r2SCAN predicts that ZnGaAsS (R3m) (T = 600 K) has a third-order force as a percentage of the second-order force for classical thermal displacements of 24, a percent of heat-carrying phonon scattering due to four-phonon processes of 18 and an off-diagonal contribution to lattice thermal conductivity in percent of 2.

r2SCAN predicts that Gd3NCl6 (P-1) (T = 300 K) has a third-order force as a percentage of the second-order force for classical thermal displacements of 17, a percent of heat-carrying phonon scattering due to four-phonon processes of 17 and an off-diagonal contribution to lattice thermal conductivity in percent of 39.

r²SCAN+rVV10 gives Tm(OH)2Cl (P2_1/m) (T = 300 K) a third-order force as a percentage of the second-order force for classical thermal displacements of 17.

r²SCAN+U gives K2MnU3O11 (R-3c) (T = 300 K) a third-order force as a percentage of the second-order force for classical thermal displacements of 14, a percent of heat-carrying phonon scattering due to four-phonon processes of 7 and an off-diagonal contribution to lattice thermal conductivity in percent of 19.

r²SCAN+rVV10 gives Ba2BiFeS5 (Pnma) (at 300 K) a third-order force as a percentage of the second-order force for classical thermal displacements of 20, a percent of heat-carrying phonon scattering due to four-phonon processes of 5 and an off-diagonal contribution to lattice thermal conductivity in percent of 9.

r²SCAN+U gives MnH2P2O7 (C2/c) (at 300 K) a third-order force as a percentage of the second-order force for classical thermal displacements of 14, a percent of heat-carrying phonon scattering due to four-phonon processes of 16 and an off-diagonal contribution to lattice thermal conductivity in percent of 14.

r2SCAN predicts that Zn3BeO4 (Pmn2_1) (T = 300 K) has a third-order force as a percentage of the second-order force for classical thermal displacements of 19, a percent of heat-carrying phonon scattering due to four-phonon processes of 6 and an off-diagonal contribution to lattice thermal conductivity in percent of 1.

r2SCAN predicts that LiAg3O2 (Ibam) (T = 300 K) has a third-order force as a percentage of the second-order force for classical thermal displacements of 24, a percent of heat-carrying phonon scattering due to four-phonon processes of 25 and an off-diagonal contribution to lattice thermal conductivity in percent of 13.

r²SCAN+rVV10 gives RbHoSe2 (R-3m) (T = 600 K) a third-order force as a percentage of the second-order force for classical thermal displacements of 29, a percent of heat-carrying phonon scattering due to four-phonon processes of 15 and an off-diagonal contribution to lattice thermal conductivity in percent of 6.

r²SCAN+rVV10 gives K2NaAlP2 (Ibam) (at 300 K) a third-order force as a percentage of the second-order force for classical thermal displacements of 23, a percent of heat-carrying phonon scattering due to four-phonon processes of 8 and an off-diagonal contribution to lattice thermal conductivity in percent of 5.

r²SCAN+U gives Ca2AlCrO5 (Ima2) (at 600 K) a third-order force as a percentage of the second-order force for classical thermal displacements of 21, a percent of heat-carrying phonon scattering due to four-phonon processes of 20 and an off-diagonal contribution to lattice thermal conductivity in percent of 33.

r2SCAN gives CoAuS2 (P6_3/mmc) (T = 300 K) a third-order force as a percentage of the second-order force for classical thermal displacements of 15, a percent of heat-carrying phonon scattering due to four-phonon processes of 14 and an off-diagonal contribution to lattice thermal conductivity in percent of 0.00.

r2SCAN gives Ca3Si9B36C (R3m) (T = 600 K) a third-order force as a percentage of the second-order force for classical thermal displacements of 17, a percent of heat-carrying phonon scattering due to four-phonon processes of 4 and an off-diagonal contribution to lattice thermal conductivity in percent of 5.

r2SCAN gives CaO (P6_3/mmc) (T = 600 K) a third-order force as a percentage of the second-order force for classical thermal displacements of 23, a percent of heat-carrying phonon scattering due to four-phonon processes of 12 and an off-diagonal contribution to lattice thermal conductivity in percent of 1.

r2SCAN gives alpha-Na2S2 (P-62m) (at 300 K) a third-order force as a percentage of the second-order force for classical thermal displacements of 29, a percent of heat-carrying phonon scattering due to four-phonon processes of 19 and an off-diagonal contribution to lattice thermal conductivity in percent of 18.

r²SCAN+U gives MnV3O8 (Cm) (T = 600 K) a third-order force as a percentage of the second-order force for classical thermal displacements of 26, a percent of heat-carrying phonon scattering due to four-phonon processes of 14 and an off-diagonal contribution to lattice thermal conductivity in percent of 32.

r2SCAN gives hexagonal LiCdBO3 (T = 600 K) a third-order force as a percentage of the second-order force for classical thermal displacements of 23, a percent of heat-carrying phonon scattering due to four-phonon processes of 27 and an off-diagonal contribution to lattice thermal conductivity in percent of 17.

r2SCAN gives Ba4In6O13 (Iba2) (T = 300 K) a third-order force as a percentage of the second-order force for classical thermal displacements of 18, a percent of heat-carrying phonon scattering due to four-phonon processes of 12 and an off-diagonal contribution to lattice thermal conductivity in percent of 39.

r2SCAN predicts that Ba2La2O5 (Pnma) (T = 300 K) has a third-order force as a percentage of the second-order force for classical thermal displacements of 18, a percent of heat-carrying phonon scattering due to four-phonon processes of 14 and an off-diagonal contribution to lattice thermal conductivity in percent of 39.

r²SCAN+U predicts that MgFeP2O7 (P-1) (at 600 K) has a third-order force as a percentage of the second-order force for classical thermal displacements of 19, a percent of heat-carrying phonon scattering due to four-phonon processes of 16 and an off-diagonal contribution to lattice thermal conductivity in percent of 25.

r2SCAN gives CaMgIn4S8 (R3m) (T = 600 K) a third-order force as a percentage of the second-order force for classical thermal displacements of 29, a percent of heat-carrying phonon scattering due to four-phonon processes of 17 and an off-diagonal contribution to lattice thermal conductivity in percent of 34.

r2SCAN predicts that Li2CN2 (I4/mmm) (T = 300 K) has a third-order force as a percentage of the second-order force for classical thermal displacements of 17.

r2SCAN gives RbLi2Ga2(BO3)3 (P2/c) (T = 300 K) a third-order force as a percentage of the second-order force for classical thermal displacements of 15.

r2SCAN gives ScSnF7 (P2_1/c) (T = 300 K) a third-order force as a percentage of the second-order force for classical thermal displacements of 17, a percent of heat-carrying phonon scattering due to four-phonon processes of 12 and an off-diagonal contribution to lattice thermal conductivity in percent of 37.

r²SCAN+U+rVV10 predicts that NiO2 (R-3m) (T = 300 K) has a third-order force as a percentage of the second-order force for classical thermal displacements of 12, a percent of heat-carrying phonon scattering due to four-phonon processes of 3 and an off-diagonal contribution to lattice thermal conductivity in percent of 0.00.

r2SCAN predicts that InGaWO6 (P-31c) (at 300 K) has a third-order force as a percentage of the second-order force for classical thermal displacements of 15, a percent of heat-carrying phonon scattering due to four-phonon processes of 4 and an off-diagonal contribution to lattice thermal conductivity in percent of 7.

r2SCAN gives BaBiO(AsO4) (P-1) (at 300 K) a third-order force as a percentage of the second-order force for classical thermal displacements of 15, a percent of heat-carrying phonon scattering due to four-phonon processes of 11 and an off-diagonal contribution to lattice thermal conductivity in percent of 9.

r2SCAN predicts that TiMnPtAl (F-43m) (at 600 K) has a third-order force as a percentage of the second-order force for classical thermal displacements of 15, a percent of heat-carrying phonon scattering due to four-phonon processes of 5 and an off-diagonal contribution to lattice thermal conductivity in percent of 1.

r2SCAN predicts that CaTaAsO6 (P-31c) (T = 600 K) has a third-order force as a percentage of the second-order force for classical thermal displacements of 18, a percent of heat-carrying phonon scattering due to four-phonon processes of 8 and an off-diagonal contribution to lattice thermal conductivity in percent of 16.

r2SCAN predicts that Sc2(CN2)3 (R-3c) (T = 600 K) has a third-order force as a percentage of the second-order force for classical thermal displacements of 21.

r2SCAN predicts that pyrochlore Lu2Ru2O7 (T = 300 K) has a third-order force as a percentage of the second-order force for classical thermal displacements of 14, a percent of heat-carrying phonon scattering due to four-phonon processes of 12 and an off-diagonal contribution to lattice thermal conductivity in percent of 14.

r²SCAN+U gives MgFeIrO6 (P-31c) (T = 300 K) a third-order force as a percentage of the second-order force for classical thermal displacements of 17, a percent of heat-carrying phonon scattering due to four-phonon processes of 4 and an off-diagonal contribution to lattice thermal conductivity in percent of 5.